Hg0.1875Cd0.8125S0.75Te0.25/In0.0625Al0.1875Ga0.75Sb heterostructure, (110) orientation, at the in-plane lattice constant of GaSb by HSE06 with spin–orbit coupling (remark: this method failed a lab check: barrier for electrons) => electron barrier from the first layer into the second 0.986 eV
GaP/AlP on GaAs0.3125P0.6875(001) by HSE06 with spin–orbit coupling => electron barrier from the first layer into the second -0.483 eV, hole barrier from the first layer into the second 0.630 eV, computed first layer's gap 2.03 eV, computed second layer's gap 2.18 eV; vs measured: the interface of AlP with GaP (zincblende): valence band offset 0.55 eV (GaP's edge is the higher)
In0.1875Al0.3125Ga0.5Sb/In0.9375Al0.0625P0.6875Sb0.3125 heterostructure, (001) orientation, at the in-plane lattice constant of GaSb by HSE06 with spin–orbit coupling => electron barrier from the first layer into the second -0.699 eV, hole barrier from the first layer into the second 0.396 eV, computed first layer's gap 0.909 eV, computed second layer's gap 0.606 eV
Zn0.3125Cd0.125Mg0.5625S0.4375Se0.5625/CdS0.75Se0.125Te0.125 heterostructure, (110) orientation, at the in-plane lattice constant of InP by HSE06 with spin–orbit coupling => electron barrier from the first layer into the second -0.704 eV, hole barrier from the first layer into the second -0.518 eV, computed first layer's gap 2.78 eV, computed second layer's gap 1.55 eV
MgS1−xTex (x = 0.25)/HgxZn1−xSe (x = 0.375) heterostructure, (001) orientation, at the in-plane lattice constant of Hg0.375Zn0.625Se by HSE06 with spin–orbit coupling => electron barrier from the first layer into the second -1.469 eV, hole barrier from the first layer into the second -0.507 eV, computed first layer's gap 3.109 eV, computed second layer's gap 1.133 eV
GaAs/In0.0625Al0.1875Ga0.75As0.625P0.375 on GaAs(001) by HSE06 with spin–orbit coupling => electron barrier from the first layer into the second 0.265 eV, hole barrier from the first layer into the second 0.224 eV, computed first layer's gap 1.30 eV, computed second layer's gap 1.79 eV
LaScxIn1−xO3 (x = 0.25)/KTaO3 heterostructure, (001) orientation, at the in-plane lattice constant of LaSc0.25In0.75O3 by a dielectric-dependent hybrid with spin–orbit coupling (remark: this method failed a lab check: barrier for electrons) => electron barrier from the first layer into the second -1.811 eV
Zn0.0625Cd0.9375Te/CdSe0.1875Te0.8125 on Hg0.5625Cd0.4375Te(001) by HSE06 with spin–orbit coupling => electron barrier from the first layer into the second -0.200 eV, hole barrier from the first layer into the second 0.060 eV, computed first layer's gap 1.265 eV, computed second layer's gap 1.125 eV
InxGa1−xAs (x = 0.6875)/AlAs1−xSbx (x = 0.1875) heterostructure, (001) orientation, at the in-plane lattice constant of InP by HSE06 with spin–orbit coupling => electron barrier from the first layer into the second 0.761 eV, hole barrier from the first layer into the second 0.253 eV, computed first layer's gap 0.477 eV, computed second layer's gap 1.491 eV
SrxPb1−xSnO3 (x = 0.5)/BaHfxTi1−xO3 (x = 0.75) heterostructure, (001) orientation, at the in-plane lattice constant of La0.5Bi0.5ScO3 by a dielectric-dependent hybrid with spin–orbit coupling (remark: this method failed a lab check: barrier for electrons) => electron barrier from the first layer into the second 0.573 eV
In0.625Ga0.375As0.125P0.875/In0.3125Ga0.6875As0.9375P0.0625 on In0.8125Ga0.1875P(001) by HSE06 with spin–orbit coupling => electron barrier from the first layer into the second -0.266 eV, hole barrier from the first layer into the second -0.346 eV, computed first layer's gap 1.42 eV, computed second layer's gap 0.811 eV
InAs/Zn0.625Mg0.375Se0.5625Te0.4375 on InAs(110) by HSE06 with spin–orbit coupling (remark: this method failed a lab check: barrier for electrons) => electron barrier from the first layer into the second 0.994 eV
HgxZn1−xS (x = 0.3125)/ZnSe1−xTex (x = 0.3125) heterostructure, (001) orientation, at the in-plane lattice constant of GaAs by HSE06 with spin–orbit coupling => electron barrier from the first layer into the second 0.687 eV, hole barrier from the first layer into the second -0.823 eV, computed first layer's gap 1.971 eV, computed second layer's gap 1.835 eV
AlAs0.6875P0.3125/AlAs0.3125P0.6875 on In0.375Ga0.625P(001) by HSE06 with spin–orbit coupling => electron barrier from the first layer into the second -0.181 eV, hole barrier from the first layer into the second 0.138 eV, computed first layer's gap 2.005 eV, computed second layer's gap 1.961 eV
InAs1−xPx (x = 0.125)/InAs1−xPx (x = 0.6875) heterostructure, (001) orientation, at the in-plane lattice constant of InAs0.375P0.625 by HSE06 with spin–orbit coupling => electron barrier from the first layer into the second 0.260 eV, hole barrier from the first layer into the second 0.293 eV, computed first layer's gap 0.438 eV, computed second layer's gap 0.991 eV
ZnxMg1−xSe (x = 0.6875)/ZnS1−xTex (x = 0.5) heterostructure, (001) orientation, at the in-plane lattice constant of GaAs by HSE06 with spin–orbit coupling => electron barrier from the first layer into the second 0.357 eV, hole barrier from the first layer into the second -0.794 eV, computed first layer's gap 2.59 eV, computed second layer's gap 2.15 eV
GaAs1−xSbx (x = 0.625)/Al0.8125Ga0.1875As0.5Sb0.5 heterostructure, (001) orientation, at the in-plane lattice constant of InP by HSE06 with spin–orbit coupling => electron barrier from the first layer into the second 0.415 eV, hole barrier from the first layer into the second 0.502 eV, computed first layer's gap 0.648 eV, computed second layer's gap 1.565 eV
Al0.875Ga0.125As0.5Sb0.5/In0.25Al0.75As0.6875Sb0.3125 heterostructure, (001) orientation, at the in-plane lattice constant of InP by HSE06 with spin–orbit coupling => electron barrier from the first layer into the second -0.014 eV, hole barrier from the first layer into the second 0.026 eV, computed first layer's gap 1.558 eV, computed second layer's gap 1.570 eV
In0.25Ga0.75As0.8125Sb0.1875/InxGa1−xAs (x = 0.875) heterostructure, (110) orientation, at the in-plane lattice constant of InP by HSE06 with spin–orbit coupling => electron barrier from the first layer into the second -0.173 eV, hole barrier from the first layer into the second 0.054 eV, computed first layer's gap 0.529 eV, computed second layer's gap 0.410 eV
AlxGa1−xP (x = 0.625)/AlP heterostructure, (001) orientation, at the in-plane lattice constant of In0.125Al0.875P by HSE06 with spin–orbit coupling => electron barrier from the first layer into the second -0.203 eV, hole barrier from the first layer into the second 0.237 eV, computed first layer's gap 2.116 eV, computed second layer's gap 2.150 eV
Cd0.125Mg0.875S0.9375Se0.0625/Al0.1875Ga0.8125As0.75P0.25 heterostructure, (110) orientation, at the in-plane lattice constant of GaAs by HSE06 with spin–orbit coupling (remark: this method failed a lab check: barrier for electrons) => electron barrier from the first layer into the second -0.131 eV
HgxZn1−xTe (x = 0.6875)/Hg0.375Cd0.625S0.25Te0.75 heterostructure, (110) orientation, at the in-plane lattice constant of CdTe by HSE06 with spin–orbit coupling => electron barrier from the first layer into the second 0.0175 eV, hole barrier from the first layer into the second 0.237 eV, computed first layer's gap 0.124 eV, computed second layer's gap 0.378 eV
In0.5625Al0.1875Ga0.25P/AlxGa1−xAs (x = 0.9375) heterostructure, (110) orientation, at the in-plane lattice constant of GaAs by HSE06 with spin–orbit coupling => electron barrier from the first layer into the second -0.103 eV, hole barrier from the first layer into the second -0.018 eV, computed first layer's gap 2.085 eV, computed second layer's gap 1.964 eV
In0.6875Al0.3125As/InP on InP(110) by HSE06 with spin–orbit coupling => electron barrier from the first layer into the second -0.008 eV, hole barrier from the first layer into the second 0.368 eV, computed first layer's gap 1.024 eV, computed second layer's gap 1.384 eV